{"formula": "CoNi", "sg": "Pm-3m", "xc": "DFT-PBEsol", "volume [Å3/atom]": 10.5}